Tc2PdPtO8 in P-1 by SevenNet-0 (machine-learned potential) => v<sub>t</sub> (polycrystal) 2.692 km/s, elastic-constant Debye temperature T<sub>D</sub> 402.8 K
CaZn<sub>3</sub>O<sub>4</sub> in Pm-3m, #221 by DFT (LDA) => v<sub>t</sub> (polycrystal) 3.746 km/s, elastic-constant Debye temperature T<sub>D</sub> 572.3 K
Mo<sub>2</sub>Sn<sub>3</sub>Pb in Fmm2, #42 by PET-OMat-S (machine-learned potential) => v<sub>t</sub> (polycrystal) 2.622 km/s, elastic-constant Debye temperature T<sub>D</sub> 310.6 K
ZnPb<sub>3</sub>S<sub>4</sub> in C2/m, #12 by DFT (r2SCAN) (remark: doubtful: it relaxed to a cell whose proportions differ from the given one's by over 8%) => v<sub>t</sub> (polycrystal) 1.615 km/s, elastic-constant Debye temperature T<sub>D</sub> 180.5 K
La<sub>2</sub>Ag<sub>3</sub>AuSi<sub>4</sub> in C222, #21 by PET-OMat-S (machine-learned potential) => v<sub>t</sub> (polycrystal) 2.608 km/s, elastic-constant Debye temperature T<sub>D</sub> 319.3 K
LaSbO<sub>4</sub> in Cmmm, #65 by DFT (LDA) => v<sub>t</sub> (polycrystal) 3.002 km/s, elastic-constant Debye temperature T<sub>D</sub> 412.8 K
Y2Cr2In in Cmmm by DFT-PBEsol => v<sub>t</sub> (polycrystal) 2.178 km/s, elastic-constant Debye temperature T<sub>D</sub> 264.1 K